{"formula": "ScPd", "sg": "Cmcm", "xc": "r²SCAN", "plasma frequency ω_p [eV]": 4.80, "rms band velocity at the Fermi level [×10⁵ m/s]": 4.95, "product of resistivity and mean free path [×10⁻¹⁶ Ω m²]": 11.1, "ω_p,min [eV]": 3.42, "Drude plasma energy (maximum over directions) [eV]": 5.68, "ρλ along the most favorable axis [×10⁻¹⁶ Ω m²]": 8.23}
{"formula": "Y5Te", "sg": "P4/mmm", "xc": "r²SCAN", "net magnetic moment μ [μB per atom]": 0.0}
{"formula": "intermetallic Fe₄RuIr₃", "sg": "I4/mmm, No. 139", "xc": "r²SCAN", "calculated bandgap energy [eV]": 0.0}
{"formula": "Ti7TaC8", "sg": "Fm-3m", "xc": "r²SCAN", "phonon energy at 50% accumulation of the 77 K electrical resistivity [meV]": 20}
{"formula": "Cs2Cd3Te4", "sg": "Ibam", "xc": "HSE06+D3", "calculated bandgap energy [eV]": 2.6, "lab value": "band gap 2.45 eV (direct)"}
{"formula": "MgCdPb₂Sb₄ (magnesium cadmium lead antimonide)", "sg": "I4̄, No. 82", "xc": "SevenNet-l3i5 (machine-learned potential)", "remark": "without LO-TO splitting", "highest phonon wavenumber at q = 0 (without LO–TO splitting) [cm^-1]": 223}
{"formula": "Sr₂ZnRhO₆ (strontium zinc rhodium oxide)", "sg": "I4/m, No. 87", "xc": "r²SCAN", "stiffness coefficient c11 [GPa]": 226, "stiffness coefficient c12 [GPa]": 87.8, "stiffness coefficient c13 [GPa]": 121, "stiffness coefficient c33 [GPa]": 206, "stiffness coefficient c44 [GPa]": 23.3, "stiffness coefficient c66 [GPa]": 56.2}
{"formula": "CrPSeS3", "sg": "C2/m", "xc": "r2SCAN+rVV10", "K_0 [GPa]": 32}
{"formula": "intermetallic CoIr₃", "sg": "I4/mmm, No. 139", "xc": "r²SCAN", "volume magnetization μ_0M [T]": 0.57, "spin polarisation P(E_F) [%]": -22}
{"formula": "SrCu₂O₃ (strontium copper oxide)", "sg": "Cmmm, No. 65", "xc": "r2SCAN+U with independent particles and r2SCAN+U's gap, at long wavelengths", "static birefringence Δn (IPA)": 0.942, "long-wavelength refractive index (IPA)": 2.45}
{"formula": "Na₇O₂I₃", "sg": "I4/mmm, No. 139", "xc": "r2SCAN with spin–orbit coupling", "spin splitting of the valence band [meV]": 0.00, "spin-splitting parameter α of the valence band [eV Å]": 0.00, "spin splitting of the conduction band [meV]": 0.00, "conduction-band spin-splitting coefficient α [eV Å]": 0.00}
{"formula": "C₂H₆ClN₅O₄", "sg": "P1̄, No. 2", "xc": "r2SCAN with spin–orbit coupling", "spin splitting of the valence band [meV]": 0.00, "spin-splitting parameter α of the valence band [eV Å]": 0.00, "spin splitting of the conduction band [meV]": 0.00, "conduction-band spin-splitting coefficient α [eV Å]": 0.00}
{"formula": "RbCuH₂ (rubidium copper hydride)", "sg": "Fd3̄m, No. 227", "xc": "r2SCAN with spin–orbit coupling", "split-off energy Δ_so [eV]": 0.069, "spin splitting of the valence band [meV]": 0.00, "spin-splitting parameter α of the valence band [eV Å]": 0.00, "spin splitting of the conduction band [meV]": 0.00, "conduction-band spin-splitting coefficient α [eV Å]": 0.00}
{"formula": "Mg₂ZnO₃ (magnesium zinc oxide)", "sg": "P3̄m1, No. 164", "case": "Mg-site vacancy", "xc": "HSE06", "remark": "further charges may be stable", "ε(+2/-2) − E_v [eV]": 0.63, "E_c − ε(+2/-2) [eV]": 4.33}
{"formula": "Ca₃SbN", "sg": "P6₃/mmc, No. 194", "xc": "HSE06", "calculated direct band gap [eV]": 1.71, "calculated band gap with SOC [eV]": 1.57}
{"formula": "CsGeH", "sg": "P2₁/m, No. 11", "xc": "r2SCAN+rVV10", "average volume of cesium atoms by Bader partitioning [Å3]": 39.8, "average volume of germanium atoms by Bader partitioning [Å3]": 32.0, "average volume of hydrogen atoms by Bader partitioning [Å3]": 9.4}
{"formula": "Ba₂Ti₄O₉F₂", "sg": "C2/m, No. 12", "case": "conduction-band electrons", "xc": "HSE06 with spin–orbit coupling", "thermoelectric power at room temperature and a carrier density of 1e+18 cm⁻³ [μV/K]": -684, "thermoelectric power at room temperature and a carrier density of 1e+19 cm⁻³ [μV/K]": -485, "thermoelectric power at room temperature and a carrier density of 1e+20 cm⁻³ [μV/K]": -286, "thermoelectric power at room temperature and a carrier density of 1e+21 cm⁻³ [μV/K]": -84}
{"formula": "RbOsTeO₆", "sg": "P312, No. 149", "xc": "r²SCAN", "energy above the convex hull [meV atom⁻¹]": 16, "cohesive energy [eV atom⁻¹]": 4.42, "D_calc [g/cm3]": 5.51, "formation energy with SOC [eV atom⁻¹]": -1.286}
{"formula": "Cs2HfCl4Br2", "sg": "C2/m", "case": "(010) surface, 14.7 Å film", "xc": "PBEsol", "surface EA [eV]": 3.1}
{"formula": "BaRh₂As (barium rhodium arsenide)", "sg": "R3̄m, No. 166", "case": "fixed BaRh₂Sb cell", "xc": "r2SCAN+rVV10", "density of states N(E) averaged over approximately E_F ± 0.2 eV [states/eV per atom]": 0.375, "avg. Fermi velocity v_F [10⁵ m/s]": 4.239}
{"formula": "B2 MnNi", "sg": "Pm3̄m, No. 221", "xc": "r²SCAN", "K_0 [GPa]": 152}
{"formula": "Bi₄As₄O₁₁S", "sg": "P1̄, No. 2", "xc": "r2SCAN+D4", "V/N [A^3/atom]": 16}
{"formula": "intermetallic Fe₃IrPt₆", "sg": "P2₁/m, No. 11", "xc": "r²SCAN", "nearest-neighbour bond length d(Fe–Pt) [Å]": 2.67, "shortest Ir–Ir distance [Å]": 2.70, "shortest Pt–Pt distance [Å]": 2.71}
{"formula": "zinc blende indium phosphide", "sg": "F4̄3m, No. 216", "case": "Cd incorporated on the In sublattice", "xc": "r2SCAN+rVV10 with HSE06 band edges", "ε(0/-1) − E_v [eV]": 0.04, "E_c − ε(0/-1) [eV]": 1.37, "lab value": "InP (F-43m): defect level above the valence band 0.057 eV (for Cd, acceptor), defect level above the valence band 56 meV (for Cd, acceptor)"}
{"formula": "C₇H₉ClN₄O₄S", "sg": "P1̄, No. 2", "xc": "r2SCAN with spin–orbit coupling", "spin splitting of the valence band [meV]": 0.00, "spin-splitting parameter α of the valence band [eV Å]": 0.00, "spin splitting of the conduction band [meV]": 0.00, "conduction-band spin-splitting coefficient α [eV Å]": 0.00}
{"formula": "NaCl-type yttrium bismuthide", "case": "free holes", "xc": "HSE06 with spin–orbit coupling", "thermoelectric power at room temperature and a carrier density of 1e+18 cm⁻³ [μV/K]": -7, "thermoelectric power at room temperature and a carrier density of 1e+19 cm⁻³ [μV/K]": -7, "thermoelectric power at room temperature and a carrier density of 1e+20 cm⁻³ [μV/K]": -6, "thermoelectric power at room temperature and a carrier density of 1e+21 cm⁻³ [μV/K]": -1}
{"formula": "carbon substituting for silicon at the Ag(111)/Si(111) interface", "case": "0.65×10¹⁴ cm⁻²", "xc": "r²SCAN", "remark": "an idealized interface; this method failed its lab check", "interface segregation energy E_seg with respect to bulk Si [eV]": -0.19, "change in the conduction-band Schottky barrier with dopant segregation (doped − undoped) [eV]": -0.02}
{"formula": "intermetallic RuCo₂Ni", "sg": "P4/mmm, No. 123", "case": "neutral Co-site vacancy, periodic cell with 32 atoms", "xc": "r²SCAN", "mean outward relaxation of the nearest neighbours around the defect [Å]": -0.018, "largest displacement of a host atom [Å]": 0.079}
{"formula": "KZrCl3", "sg": "P63/mmc", "xc": "r²SCAN", "V/N [A^3/atom]": 26}
{"formula": "CrSO4·3H2O", "sg": "Cc", "xc": "r2SCAN+U", "stiffness coefficient c46 [GPa]": 2.1}
{"formula": "KTlIn₂I₈ (potassium thallium indium iodide)", "sg": "I4̄m2, No. 119", "xc": "r2SCAN+rVV10", "principal EFG component V_zz at the K site [×10²¹ V/m²]": -0.41, "asymmetry parameter of the electric field gradient at K": 0.00, "abs(C_Q) for K [MHz]": 0.591, "K NQR frequency ν_NQR (highest line) [MHz]": 0.296, "principal EFG component V_zz at the Tl site [×10²¹ V/m²]": -2.42, "asymmetry parameter of the electric field gradient at Tl": 0.00}
{"formula": "TiSi2O6", "sg": "C2/c", "case": "Ti vacancy, in the growth that favours it most", "xc": "r2SCAN with HSE06 band edges", "remark": "further charges may be stable", "formation energy at the VBM for charge state +1 [eV]": 5.96, "formation energy at the VBM for charge state 0 [eV]": 7.37, "formation energy at the VBM for charge state -1 [eV]": 8.62, "formation energy at the VBM for charge state -2 [eV]": 12.22, "formation energy at the VBM for charge state -3 [eV]": 15.96}